{"formula": "Y3Pt2Ga4", "sg": "C2/m", "xc": "r2SCAN", "compression modulus [GPa]": 99}
{"formula": "Sr7CaRu4Ga4", "sg": "R3m", "xc": "PET-OMAD-S (machine-learned potential)", "compression modulus [GPa]": 41}
{"formula": "La8CoAl2", "sg": "C2/m", "xc": "r2SCAN", "compression modulus [GPa]": 40}
{"formula": "MgIrSn", "sg": "P4/nmm", "xc": "r2SCAN", "compression modulus [GPa]": 96}
{"formula": "D03 FeCo3", "xc": "r2SCAN", "compression modulus [GPa]": 204}
{"formula": "RbEr2Cu3S5", "sg": "Cmcm", "xc": "r2SCAN", "compression modulus [GPa]": 62}
{"formula": "Ti5WO13", "sg": "P-1", "xc": "r2SCAN", "compression modulus [GPa]": 162}
{"formula": "MoNi10B3", "sg": "Fm-3m", "xc": "r2SCAN", "compression modulus [GPa]": 253}
{"formula": "FeRhAl2", "sg": "I4/mmm", "xc": "r2SCAN", "compression modulus [GPa]": 170}
{"formula": "InB3N3As", "sg": "P3m1", "xc": "PBEsol", "compression modulus [GPa]": 56}
{"formula": "RbNbTeO6", "sg": "Imma", "xc": "r2SCAN", "compression modulus [GPa]": 124}
{"formula": "Co4Si3Ge5", "sg": "P-43m", "xc": "PBEsol", "compression modulus [GPa]": 150}
{"formula": "VNi6Si", "sg": "P4/mmm", "xc": "r2SCAN", "compression modulus [GPa]": 238}
{"formula": "Ga5As4Sb", "sg": "I-4m2", "xc": "PBEsol", "compression modulus [GPa]": 65}
{"formula": "Nb2Co2Au", "sg": "P4/mbm", "xc": "r2SCAN", "compression modulus [GPa]": 193}
{"formula": "AgAl3As2Se2", "sg": "P-4m2", "xc": "r2SCAN", "compression modulus [GPa]": 66}
{"formula": "Mg2RuZn", "sg": "Imm2", "xc": "r2SCAN", "compression modulus [GPa]": 89}
{"formula": "orthorhombic copper germanide", "xc": "r2SCAN", "compression modulus [GPa]": 144}
{"formula": "Ti4GaSnN2", "sg": "P-6m2", "xc": "PBEsol", "compression modulus [GPa]": 166}
{"formula": "Rb2PtAs2", "sg": "Cmcm", "xc": "r2SCAN", "compression modulus [GPa]": 21}
{"formula": "Zr6FeZn", "sg": "I4/mmm", "xc": "r2SCAN", "compression modulus [GPa]": 101}
{"formula": "HfCu4In", "sg": "F-43m", "xc": "r2SCAN", "compression modulus [GPa]": 145}
{"formula": "Li4MgP2", "sg": "R-3m", "xc": "MACE-MPA-0 (machine-learned potential)", "compression modulus [GPa]": 36}
{"formula": "Nb4CuSi", "sg": "P4/mcc", "xc": "r2SCAN", "compression modulus [GPa]": 193}
{"formula": "Zr3TaN", "sg": "Pm-3m", "xc": "r2SCAN", "compression modulus [GPa]": 162}
{"formula": "NaAlGe", "sg": "P4/nmm", "xc": "r2SCAN", "compression modulus [GPa]": 42}
{"formula": "Ba2GeTe4", "sg": "Ama2", "xc": "r2SCAN+rVV10", "compression modulus [GPa]": 23}
{"formula": "Ti2Pt12ZnGa", "sg": "I4/mmm", "xc": "SevenNet-l3i5 (machine-learned potential)", "compression modulus [GPa]": 215}
{"formula": "Ba3TaP3O", "sg": "Pnma", "xc": "r2SCAN+rVV10", "compression modulus [GPa]": 46}
{"formula": "Sr2AuGeSi2", "sg": "Fmmm", "xc": "r2SCAN", "compression modulus [GPa]": 66}
{"formula": "Ni6ZnIn", "sg": "P4/mmm", "xc": "r2SCAN", "compression modulus [GPa]": 182}
{"formula": "Ba2Al2Ge3", "sg": "C2/m", "xc": "r2SCAN", "compression modulus [GPa]": 46}